Calculated properties

[r²SCAN] Ba2Ag2Al3 (C2/m): main component Vzz of the EFG tensor at Ba = -7.15 ×10²¹ V/m², asymmetry parameter of the electric field gradient at Ba = 0.21, Ba quadrupolar coupling constant CQ (absolute value) = 40.8 MHz, position of the highest-frequency peak in the barium NQR spectrum = 20.5 MHz, main component Vzz of the EFG tensor at Ag = 12.5 ×10²¹ V/m², asymmetry parameter of the electric field gradient at Ag = 0.68
[r²SCAN] YCuZnP2 (P3m1): main component Vzz of the EFG tensor at Zn = -0.49 ×10²¹ V/m², asymmetry parameter of the electric field gradient at Zn = 0.00, Zn quadrupolar coupling constant CQ (absolute value) = 1.45 MHz, position of the highest-frequency peak in the zinc NQR spectrum = 0.436 MHz
[r²SCAN] V6NiRu (Pm-3): main component Vzz of the EFG tensor at V = -3.09 ×10²¹ V/m², asymmetry parameter of the electric field gradient at V = 0.92, V quadrupolar coupling constant CQ (absolute value) = 3.89 MHz, position of the highest-frequency peak in the vanadium NQR spectrum = 0.758 MHz, main component Vzz of the EFG tensor at Ni = 0.00 ×10²¹ V/m², main component Vzz of the EFG tensor at Ru = 0.00 ×10²¹ V/m²
[r2SCAN+rVV10] Na2EuMgSb2 (Pmc21): main component Vzz of the EFG tensor at Eu = 6.12 ×10²¹ V/m², asymmetry parameter of the electric field gradient at Eu = 0.43, Eu quadrupolar coupling constant CQ (absolute value) = 134 MHz, position of the highest-frequency peak in the europium NQR spectrum = 38.8 MHz, main component Vzz of the EFG tensor at Mg = -0.89 ×10²¹ V/m², asymmetry parameter of the electric field gradient at Mg = 0.87
[r2SCAN+U] Ba3Bi2MnO9 (P-3m1): main component Vzz of the EFG tensor at Bi = -2.60 ×10²¹ V/m², asymmetry parameter of the electric field gradient at Bi = 0.68, Bi quadrupolar coupling constant CQ (absolute value) = 26.5 MHz, position of the highest-frequency peak in the bismuth NQR spectrum = 4.26 MHz, main component Vzz of the EFG tensor at Mn = -1.33 ×10²¹ V/m², asymmetry parameter of the electric field gradient at Mn = 0.31
[r²SCAN] La2IrPd3Al4 (P-4m2): main component Vzz of the EFG tensor at La = 2.84 ×10²¹ V/m², asymmetry parameter of the electric field gradient at La = 0.51, La quadrupolar coupling constant CQ (absolute value) = 14.1 MHz, position of the highest-frequency peak in the lanthanum NQR spectrum = 2.95 MHz
[r²SCAN] PrMg2Ni9 (R-3m): main component Vzz of the EFG tensor at Mg = 0.04 ×10²¹ V/m²
[r²SCAN] tetragonal inverse spinel zinc orthogermanate: main component Vzz of the EFG tensor at Ge = 1.26 ×10²¹ V/m², asymmetry parameter of the electric field gradient at Ge = 0.52, Ge quadrupolar coupling constant CQ (absolute value) = 5.99 MHz, position of the highest-frequency peak in the germanium NQR spectrum = 0.975 MHz